First-principles data

formula & symmetry & functional & remark & cell volume (Z = 2) [Å³] \\
\hline
Zn$_3$Be$_3$TeSe$_5$ & Cm & PBEsol & doubtful: it relaxed to a cell whose proportions differ from the given one's by over 8% & 491.2 \\